Task: estimate the DFT-r2SCAN result for monoclinic Co12 Fe2 La2 Zn3 (Cm).
Answer: net moment 1.31 μB/atom

Task: estimate the DFT-r2SCAN result for PtGe (P63/mmc).
Answer: net moment 0.00 μB/atom

Task: estimate the DFT-r2SCAN result for BaPd2P2 (I4/mmm).
Answer: net moment 0.00 μB/atom

Q: What does DFT-r2SCAN give for orthorhombic Al2 B4 V5 (Immm)?
A: The net moment is 0.00 μB/atom.

Task: estimate the r2SCAN+D4 result for monoclinic H6 I1 P1 Si1 (Cm).
Answer: net moment 0.00 μB/atom

Q: What does r2SCAN+U give for monoclinic bismuth nickel oxide (Pm)?
A: The net moment is 0.00 μB/atom.

Task: estimate the r2SCAN+rVV10 result for Pd2AgTe (Fm-3m).
Answer: net moment 0.00 μB/atom

Q: What does DFT-r2SCAN give for cubic Ge1 Rh1 Ru1 Ti1 (F-43m) (remark: the magnetic order is undecided)?
A: The net moment is 0.25 μB/atom.